Calculated properties

Compound  Space group  Theory  Phonon entropy Sph(50 K) [J/(mol K)]  Phonon entropy Sph(100 K) [J/(mol K)]  Phonon entropy Sph(200 K) [J/(mol K)]  Phonon entropy Sph(298 K) [J/(mol K)]  Phonon entropy Sph(600 K) [J/(mol K)]  Phonon entropy Sph(1000 K) [J/(mol K)]  experiment
K₂CaZrSe₄  P2/m, monoclinic  r²SCAN+rVV10  33.6  108.8  224.0  299.2  435.2  536.8  -
alpha-HIO₃  -  r²SCAN+rVV10  9.5  28.5  65.0  95.0  161.0  216.5  standard entropy = 118 J/(mol K)
Sr5SnTe6  C2/m  r²SCAN+rVV10  102  253  443  559  767  919  -
C2H4O2N2  P21/c  r²SCAN+rVV10  11  36  80  115  203  293  -
Ba₂Ir₃O₉  I23, cubic  r²SCAN  29  88  203  300  511  682  -
C₆H₆Br₃N  P2₁/m, monoclinic  r²SCAN+rVV10  48  101  182  246  400  549  -
kononovite (NaMg(SO₄)F)  -  r²SCAN  10.4  39.2  99.2  148.8  259.2  352.8  -
KZnAs  P6̄m2, hexagonal  r²SCAN+rVV10  15.3  44.7  87.9  115.8  167.1  204.9  -
BaAlGe  P6̄m2, hexagonal  r²SCAN  20.7  50.7  92.4  120.0  170.7  208.5  -
NaYMgWO6  P21  r²SCAN  10  42  121  189  339  460  -
La₅GaSe₈  I4̄, tetragonal  r²SCAN+rVV10  87  241  454  587  827  1005  -
IrIn₃  Pnma, orthorhombic  r²SCAN  26.4  71.6  132.8  170.8  239.6  290.4  -
ordered Mg₀.₅Zn₀.₅V₂O₅  Amm2, orthorhombic  r²SCAN+U  8.8  34.4  92.8  144.8  260.0  356.0  -
Ag₂MgSnS₄  P4̄2m, tetragonal  r²SCAN  55.2  117.6  216.0  286.4  419.2  519.2  -
Ni₈Ge  I4/mmm, tetragonal  r²SCAN  11.7  62.1  171.0  250.2  400.5  513.0  -
K₂PbCu(NO₂)₆  Fmmm, orthorhombic  r²SCAN  86  229  447  596  900  1153  -